Simulation summary

At the r2SCAN+rVV10 level, ScInO2Cl2 (space group Pmm2) shows a unit cell volume of 113.3 Å³ and a number of atoms in the cell of 6.